Computed values

* orthorhombic SrPdAl (Pnma): r2SCAN electrons per atom (filled shells, Pd 4d) 9.5, band centre from the Fermi level (filled shells, Pd 4d) -3.29 eV, electrons per atom (filled shells, Al 3p) 2.4, band centre from the Fermi level (filled shells, Al 3p) -2.29 eV
* orthorhombic Y₄GeO₈ (Pnma), N substituting for O, site 4c at 0.4 0.25 0.31: r²SCAN with HSE06 band edges unpaired electrons (charge +3) 0.00, unpaired electrons (charge +2) 1, unpaired electrons (charge +1) 0.00, unpaired electrons (charge 0) 1, unpaired electrons (charge -1) 0.00